compound & space group & method & result \\
\hline
TaTeSe & P3m1 & r²SCAN+rVV10 & formation energy -0.63 eV per atom \\
YCo$_{2}$B$_{2}$ & I4/mmm & DFT-r2SCAN & calculated band gap 0.00 eV \\
La3SbSe6 & Pm & DFT-HSE06 & calculated least direct gap 1.86 eV \\
RbKCo$_{2}$O$_{4}$ & I$\bar{4}$ & DFT-r2SCAN & density 4.16 g/cm³; cohesive energy 4.24 eV/atom \\